Calculated properties

Compound & Space group & Functional & Largest spin moment within a sphere [μB] \\
\hline
MnCaLiCl$_5$ & C2/c & r2SCAN+U+rVV10 & 4.34 \\
AuMnCr$_2$N & Pmm2 & DFT-r2SCAN & 3.36 \\
Fe$_3$Ti$_2$Hf & P4/mmm & DFT-r2SCAN & 1.06 \\
Ni$_9$Cr$_2$As & P-1 & DFT-r2SCAN & 2.58 \\